formula	space group	case	method	remark	result
Ba2RuOF6	Cc	-	r2SCAN meta-GGA	-	mean on site force constant (Ba) 92 N/m; mean on site force constant (Ru) 633 N/m; mean on site force constant (O) 282 N/m; mean on site force constant (F) 95 N/m
Na3Pu2SbTe6	C2/m	-	r²SCAN+rVV10	-	hole mass (along a) 22 m_e; hole mass (along b) 24 m_e
MgAl2Te2Se2	P1	at 300 K	r²SCAN+rVV10	-	lattice thermal conductivity 6.3 W/(m K); isotopically pure lattice thermal conductivity 6.5 W/(m K); lattice thermal conductivity in 100 nm grains 3.4 W/(m K); lattice thermal diffusivity 4.8 mm²/s; isochoric heat capacity 1.32 MJ/(m³ K); heat capacity weighted anharmonic linewidth percent of frequency 0.80
Ni on BP(001)	-	-	r²SCAN with HSE06 band edges	this method failed a lab check: a barrier's change between two contacts on one III–V crystal; this method failed a lab check: a barrier's change between two nitrides or other such compounds on Si or Ge	electron barrier 1.22 eV; hole barrier 0.729 eV
Pt2MnGa	P4/mmm	-	r2SCAN meta-GGA	-	field gradient Vzz (Mn) -3.95 ×10²¹ V/m²; field gradient's asymmetry (Mn) 0.00; quadrupole coupling size (Mn) 31.6 MHz; highest NQR line (Mn) 9.47 MHz; field gradient Vzz (Ga) -0.38 ×10²¹ V/m²; field gradient's asymmetry (Ga) 0.00
pabstite (BaSnSi3O9)	-	neutral vacancy on the O sublattice, lattice site 12l, (x, y, z) = (0.09, 0.41, 0.11), oxygen-rich environment	r2SCAN meta-GGA	-	unrelaxed formation energy 5.98 eV; change of net moment 0.0 μB
Sr2Zn3	Cmcm	-	r2SCAN meta-GGA	-	colour CIELAB (L*) 87; colour CIELAB (a*) -2; colour CIELAB (b*) 6; colour CIELAB (C*) 6
Sr2Mg3Cd	R-3m	-	r2SCAN meta-GGA	-	interband ε2 (3 eV) 5.4; interband ε2 (5 eV) 2.4
La2PdCuGe4	Amm2	-	r2SCAN meta-GGA	-	nearest neighbours (Cu–Ge) 2.39 Å; nearest neighbours (Pd–Ge) 2.48 Å; nearest neighbours (La–Ge) 3.22 Å
NaYAs2O7	C2	+2% axial strain in the [100] direction	r2SCAN meta-GGA	-	lowest optical phonon at the zone centre (negative if imaginary) -34.89 cm⁻¹; mean electronic relative permittivity 2.889; long-wavelength refractive index (mean over directions) 1.700
MgMnF5	P21/c	-	r²SCAN with spin–orbit coupling	-	orbital moments (spins along [−0.06 0 1], Mn) -0.025 μB
HfNb5C6	C2/m	-	r2SCAN meta-GGA	-	shear modulus 210 GPa; Young's modulus 512 GPa; Poisson ratio 0.22; density 8.66 g/cm³; hydrostatic bulk modulus 301 GPa; universal anisotropy index 0.15
Na7Ca2Pd	P4/nmm	-	r2SCAN meta-GGA	-	least plasma energy over polarisations 4.33 eV; ratio of the second-greatest to the greatest of the three principal plasma energies 1; share of sunlight that a flat surface absorbs 12 %; transmittance of daylight through a film 10 nm thick 75 %; plasmonic quality −ε1/ε2 at 633 nm 5.93; reflectance at 633 nm 90 %
GeIrSe	Pbca	-	self-consistent phonons (a learned potential corrected by r²SCAN+rVV10, on DFT's structure as the potential relaxed it when warm)	-	temperature from which it is stable by SCPH in a potential corrected to r2SCAN 0.0 K; anharmonicity σ, without zero-point motion, at 300 K by SCPH in a potential corrected to r2SCAN 0.14; static frequency of the softest mode that doubles the cell at 300 K by SCPH in a potential corrected to r2SCAN 37 cm⁻¹; static frequency of the lowest optical mode at Γ at 300 K by SCPH in a potential corrected to r2SCAN 59 cm⁻¹; static frequency of the lowest optical mode at Γ, if it's polar, at 300 K by SCPH in a potential corrected to r2SCAN 59 cm⁻¹; lowest static frequency in the superlattice at 300 K by SCPH in a potential corrected to r2SCAN 37 cm⁻¹
Sr2AlSiP	P21/m	-	r²SCAN+rVV10	-	volume 28 Å³ per atom
SrO2	C2/c	-	r2SCAN meta-GGA	-	bulk modulus 68 GPa